{"compound": "C28H18N4O2", "space_group": "P-1", "method": "r2SCAN+rVV10", "conduction-band density-of-states effective mass [m_0]": 3.5, "N_C (300 K) [per cm³]": 1.7e+20, "E_CB2 − E_CB1 [eV]": 1.09, "effective hole mass [m_0]": 5.6, "valence-band density-of-states effective mass [m_0]": 5.4, "effective density of states at the valence band edge at 300 K [per cm³]": 3.1e+20}
{"compound": "triclinic CsNa3U4Mo2O20", "space_group": "P-1, triclinic", "method": "r²SCAN", "conduction-band density-of-states effective mass [m_0]": 25, "N_C (300 K) [per cm³]": 3.2e+21, "E_CB2 − E_CB1 [eV]": 0.00, "effective hole mass [m_0]": 4.2, "valence-band density-of-states effective mass [m_0]": 4.5, "effective density of states at the valence band edge at 300 K [per cm³]": 2.4e+20}